{"formula": "Al2GeO5", "sg": "Cmcm", "case": "(110) surface, ending in 2 O over O, from the bulk band edges", "xc": "HSE06", "surface electron affinity [eV]": 2.3}
{"formula": "chalcopyrite GeMgSb2", "case": "Li(Mg)", "xc": "DD-RSH-CAM", "transition level above valence band (0/-1) [eV]": 0.02, "transition level below conduction band (0/-1) [eV]": 1.05}